First-principles data

r2SCAN+rVV10 gives PdRhTe6 (R-3) an electrons per atom (filled shells, Pd 4d) of 9.1, a band centre from the Fermi level (filled shells, Pd 4d) of -4.01 eV, an electrons per atom (filled shells, Rh 4d) of 8.3, a band centre from the Fermi level (filled shells, Rh 4d) of -3.13 eV, an electrons per atom (filled shells, Te 5s) of 1.9 and a band centre from the Fermi level (filled shells, Te 5s) of -11.62 eV. r²SCAN predicts that ordered NiGa$_{0.5}$Al$_{1.5}$ (P-4m2) has an electrons per atom (filled shells, Ni 3d) of 8.9, a band centre from the Fermi level (filled shells, Ni 3d) of -2.27 eV, an electrons per atom (filled shells, Ga 4s) of 1.1, a band centre from the Fermi level (filled shells, Ga 4s) of -6.69 eV, an electrons per atom (filled shells, Ga 4p) of 2.2 and a band centre from the Fermi level (filled shells, Ga 4p) of -3.48 eV. r²SCAN gives Bi2RuO5 (P21/c) an electrons per atom (filled shells, Bi 6s) of 1.7, a band centre from the valence band top (filled shells, Bi 6s) of -9.78 eV, an electrons per atom (filled shells, Bi 6p) of 1.4, a band centre from the valence band top (filled shells, Bi 6p) of -4.99 eV, an electrons per atom (filled shells, Ru 4d) of 5.9 and a band centre from the valence band top (filled shells, Ru 4d) of -3.75 eV. r²SCAN predicts that CaLaAl (R-3m) has an electrons per atom (filled shells, La 5d) of 2.5, a band centre from the Fermi level (filled shells, La 5d) of -1.48 eV, an electrons per atom (filled shells, La 4f) of 0.1, a band centre from the Fermi level (filled shells, La 4f) of -1.10 eV, an electrons per atom (filled shells, Al 3p) of 2.6 and a band centre from the Fermi level (filled shells, Al 3p) of -1.62 eV.